DFT results

r²SCAN+rVV10 run on Pt5InP (P4/mmm) finished: unit cell volume = 109.4 Å³, number of formula units Z = 1, volume per atom = 15.63 Å³
DFT-PBEsol run on monoclinic O₄PtSi (P2/m, No. 10) finished: unit cell volume (6 atoms) = 56.02 Å³, volume per atom = 9.337 Å³
r²SCAN+D4 run on rhombohedral Bi₄Cu₂Li₄S₉ (R-3m, No. 166) finished: unit cell volume (hexagonal axes) = 1172 Å³, number of atoms in the cell = 57, volume per atom = 20.57 Å³
DFT-r2SCAN run on Hf5O9S (P21/c) finished: unit cell volume = 732.0 Å³, number of formula units Z = 4
DFT-r2SCAN run on rhombohedral CuGeMn (R3m, No. 160) finished: unit cell volume (hexagonal axes, Z = 12) = 576.7 Å³, volume per atom = 16.02 Å³
DFT-r2SCAN run on monoclinic BHf₃Se₃ (P2₁/m, No. 11) finished: unit cell volume (Z = 2) = 281.7 Å³
r²SCAN+rVV10 run on α-WB (I41/amd) finished: unit cell volume (Z = 8) = 164.6 Å³, volume per atom = 10.29 Å³
DFT-PBEsol run on tetragonal BNi₄Si (P4/mmm, No. 123) finished: unit cell volume = 63.79 Å³, number of atoms in the cell = 6